First-principles data

Formula; Space group; Method; Remark; Result
TlGa2UBr8; P2/m; r²SCAN+rVV10; -; net magnetization 0.00 μB per atom
Sr2ZnSbP; Cmc21; r²SCAN+SOC; The undoped crystal's own electrons and holes change the coefficient by 10 μV/K or more up to 10¹⁸ per cm³ at 600 K and up to 10¹⁹ at 900 K, and the second set's often at heavier doping and lower temperature too. Those values hang on the gap, and on giving electrons and holes the same relaxation time. r2SCAN usually makes a gap too narrow. HSE06 gives these bands a gap of 0.62 eV; "conductivity-to-relaxation-time ratio (undoped, c direction, 300 K) 0.0015 ×10¹⁸ per Ω m s; conductivity-to-relaxation-time ratio (undoped, c direction, 600 K) 0.12 ×10¹⁸ per Ω m s; conductivity-to-relaxation-time ratio (undoped, c direction, 900 K) 0.60 ×10¹⁸ per Ω m s"